First-principles data

Crystal & Space group & System & Theory & Remark & Work function [eV] \\
\hline
Pu$_{3}$Si$_{2}$ & P2$_{1}$/c & (10-1) surface, Pu termination above Pu and 2 Si & r2SCAN & - & 3.04 \\
gamma-brass Au$_{5}$Zn$_{8}$ & - & (110) surface, Zn termination above 2 Zn & r2SCAN & - & 4.58 \\
W3MoC4 & Imm2 & (100) surface, 4.3 Å film & r2SCAN+SOC & - & 4.50 \\
Co$_{3}$Ni & Pmma & (021) surface & r2SCAN & - & 4.77 \\
ClErH & - & freestanding sheet, bilayer, 180° twist, Cl on top of Cl & r2SCAN+D3(BJ) & doubtful & 4.02 \\
Nb9WO25 & C2 & (100) surface, ending in O over Nb, O (out of NbO), half a plane of O, Nb (out of NbO), O, O and O & r2SCAN+U & - & 3.70 \\
SmCuAl$_{3}$ & #107 & (110) facet & r2SCAN & - & 4.01 \\
B$_{2}$CoW$_{2}$ & Immm & (112) surface, B termination above W & r2SCAN & - & 4.97 \\
ordered Ba$_{0.5}$Sr$_{0.5}$F & R-3m & (11-20) surface, 8.8 Å thin film & r2SCAN+SOC & - & 2.22 \\
Mg$_{4}$PdSr & Pmma & (101) surface, Sr termination above Mg & r2SCAN & - & 2.90 \\
MnSeTe & - & freestanding sheet, bilayer, parallel stacking, Se over Se & LDA & doubtful & 4.86 \\
Ca$_{4}$GaIr & C2/c & (11-1) surface, Ca termination above Ca and Ir & r2SCAN & - & 2.80 \\
tetragonal Cr$_{5}$Si$_{3}$ & - & (211) surface & r2SCAN & - & 4.58 \\
Cr$_{6}$Ge$_{6}$Y & Amm2 & (010) surface, 2 Ge termination above 2 Cr & r2SCAN & - & 4.68 \\
GaIn$_{2}$Mg & I-4m2 & (110) surface, 6.6 Å thin film & optB88-vdW & doubtful & 3.92 \\
rock-salt vanadium monohydride & Fm-3m & (210) surface & r2SCAN & - & 3.70 \\
MnMoNb$_{4}$ & P4/mmm & (116) surface, spin-restricted & r2SCAN & - & 3.71 \\
Mg$_{4}$PdY & Cmcm & (150) surface & r2SCAN & - & 3.59 \\
ordered Mg$_{0.5}$Zn$_{0.5}$Ag & Fm-3m & (100) surface, MgZn termination above 2 Ag & r2SCAN & - & 3.37 \\
Ru$_{5}$YZr$_{4}$ & P4/mmm & (101) surface, 9.6 Å thin film & HISS & - & 3.35 \\
Cu$_{5}$Mo & P4/mmm & (110) surface, 3.6 Å thin film & HSE12s & - & 4.38 \\
Pd13Ge2 & P-1 & (212) surface & r2SCAN+rVV10 & - & 5.11 \\
AcSb & Fm-3m & (100) surface & r2SCAN+rVV10 & - & 3.81 \\
BNbTa & Cmcm & (110) surface, Nb termination above Ta & r2SCAN & - & 3.42 \\